DFT-r2SCAN predicts that La5Ge2Si (I4/mcm) has a magnetic moment per formula unit of 0.74 μB.
r2SCAN+rVV10 gives YMg₂O₂(PO₄) (C2) a magnetic moment per formula unit of 0.00 μB.
DFT-r2SCAN gives CsCr₅Te₂S₆ (C2/m) a magnetic moment per formula unit of 15.00 μB.
MS2 gives Pr₂O₃ (P-3m1) (remark: other calculations of this phase find no net moment) a magnetic moment per formula unit of 4.0 μB.
DFT-HSE06 gives CoRhNiAg (Cmm2) (remark: another spin order may be lower) a magnetic moment per formula unit of 3.71 μB.
PBE+U gives La₃NiPbO₈ (Cmcm) (remark: another spin order may be lower) a magnetic moment per formula unit of 3.00 μB.
TASK gives BiTl₂FeO₆ (R3) (remark: not the ground state) a magnetic moment per formula unit of 4.99 μB.
r2SCAN+U gives Sm4Cu3MoO12 (P21/m) (remark: 4f moments left out) a magnetic moment per formula unit of 0.00 μB.
DFT-r2SCAN predicts that Ti₅Re₄Cu (P4/mmm) has a magnetic moment per formula unit of 0.00 μB.
DFT-r2SCAN predicts that SrMnF6 (R-3m) has a magnetic moment per formula unit of 0.00 μB.
DFT-r2SCAN predicts that Ru2Ge (P63/mmc) (remark: another spin order may be lower) has a magnetic moment per formula unit of 1.34 μB.
WC gives Mn₂NiGa₃ (P4/mmm) (remark: another spin order may be lower) a magnetic moment per formula unit of 4.40 μB.
r2SCAN+rVV10 gives PtCoAl (P3m1) (remark: another spin order may be lower) a magnetic moment per formula unit of 1.44 μB.
DFT-r2SCAN gives YCo₂In₅ (Immm) a magnetic moment per formula unit of 0.00 μB.
DFT-r2SCAN predicts that InO (I4/mmm) has a magnetic moment per formula unit of 0.00 μB.
DFT-PBE gives Ba₂(CN₂)Cl₂ (Cmce) a magnetic moment per formula unit of 0.00 μB.